* amorphous Zn74Ga26 oxide: r²SCAN+rVV10 (remark: a learned potential made the glass) vibrational entropy at 300 K 2.73 k_B per atom, E$_{ZPE}$ 61.3 meV atom⁻¹
* monoclinic Ga$_2$Al$_3$Sb$_5$ [C2]: DFT (PBEsol) frequency of the lowest Γ-point optical mode (negative values denote imaginary frequencies) 67.56 cm-1, average linear CTE at 300 K 4.625 ppm/°C, overall Grueneisen parameter (T = 300 K) 0.557, C$_P$(T = 300 K) 232.3 J/(mol K), entropy at 298.15 K 354.4 J/(mol K)
* triclinic Ba$_3$Sb$_2$O$_6$ [P$\bar{1}$]: r2SCAN meta-GGA S$_{vib}$(50 K) 54 J/(mol K), S$_{vib}$(100 K) 135 J/(mol K), S$_{vib}$(200 K) 260 J/(mol K), S$_{vib}$(298 K) 349 J/(mol K), S$_{vib}$(600 K) 524 J/(mol K), S$_{vib}$(1000 K) 660 J/(mol K)
* monoclinic Mg$_2$Sn$_2$As$_3$P [C2]: r²SCAN+rVV10 C$_V$,m at 50 K 57.6 J/(mol K), C$_V$,m at 100 K 113.6 J/(mol K), C$_V$,m at 200 K 167.2 J/(mol K), C$_V$,m at 298 K 183.2 J/(mol K), C$_V$,m at 600 K 195.2 J/(mol K), C$_V$,m at 1000 K 197.6 J/(mol K)
* RuN2 [Pnnm], at 6 GPa: PBEsol+DMFT γ 3.090 mJ/(mol K²)
* CsCl-type cobalt monosilicide (CoSi) [Pm$\bar{3}$m]: r2SCAN meta-GGA energy above hull (E$_{hull}$) 154 meV atom⁻¹, E$_{coh}$ 5.02 eV atom⁻¹, N(E$_F$) 0.29 per eV per atom, bare electronic specific heat coefficient γ 1.36 mJ/(mol K²), density ρ 6.85 g/cm³; vs measured: CoSi (P213): Sommerfeld coefficient 1.3 mJ/(mol K²), density 6.56 g/cm³ (300 K)
* cubic TiIrCoAl [F$\bar{4}$3m]: PBEsol+DMFT γ 21.696 mJ/(mol K²)
* WC-type VN [P-6m2]: PBEsol+DMFT γ 0.516 mJ/(mol K²); vs measured: VN (B1, Fm-3m): Sommerfeld coefficient 8.6 mJ/(mol K²) (low-temperature specific heat)
* HfCuZn2 [Cmcm]: r2SCAN meta-GGA energy above hull (E$_{hull}$) 23 meV atom⁻¹, E$_{coh}$ 3.52 eV atom⁻¹, N(E$_F$) 0.43 per eV per atom, bare electronic specific heat coefficient γ 4.00 mJ/(mol K²), density ρ 10.27 g/cm³, formation energy per atom including spin-orbit coupling -0.222 eV atom⁻¹
* orthorhombic Ba$_2$CuAl [Amm2]: r2SCAN meta-GGA energy above hull (E$_{hull}$) 80 meV atom⁻¹, E$_{coh}$ 2.99 eV atom⁻¹, N(E$_F$) 0.69 per eV per atom, bare electronic specific heat coefficient γ 6.52 mJ/(mol K²), density ρ 4.41 g/cm³
* trigonal TiZn$_2$ [P$\bar{3}$m1], on the lattice of ScZn2: PBEsol+DMFT γ 7.719 mJ/(mol K²)
* tetragonal MnNi$_{15}$Ge$_4$ [P4/mmm]: r2SCAN meta-GGA energy above hull (E$_{hull}$) 9 meV atom⁻¹, E$_{coh}$ 4.65 eV atom⁻¹, N(E$_F$) 0.56 per eV per atom, bare electronic specific heat coefficient γ 26.2 mJ/(mol K²), density ρ 9.19 g/cm³
* orthorhombic LiAgCu$_4$Ga$_2$S$_8$ [Amm2], at 10 GPa: PBEsol+DMFT γ 20.45 mJ/(mol K²)
* cubic YMg$_2$Al [F$\bar{4}$3m]: r2SCAN meta-GGA energy above hull (E$_{hull}$) 92 meV atom⁻¹, E$_{coh}$ 2.96 eV atom⁻¹, N(E$_F$) 0.25 per eV per atom, bare electronic specific heat coefficient γ 2.36 mJ/(mol K²), density ρ 3.06 g/cm³
* AgCr2S4 [C2/m]: r2SCAN meta-GGA energy above hull (E$_{hull}$) 47 meV atom⁻¹, E$_{coh}$ 3.85 eV atom⁻¹, N(E$_F$) 0.40 per eV per atom, bare electronic specific heat coefficient γ 6.51 mJ/(mol K²), density ρ 4.39 g/cm³
* orthorhombic NaAuGe [Imm2]: r2SCAN meta-GGA energy above hull (E$_{hull}$) 0.0 meV atom⁻¹, E$_{coh}$ 3.12 eV atom⁻¹, N(E$_F$) 0.26 per eV per atom, bare electronic specific heat coefficient γ 1.86 mJ/(mol K²), density ρ 8.04 g/cm³, formation energy per atom including spin-orbit coupling -0.336 eV atom⁻¹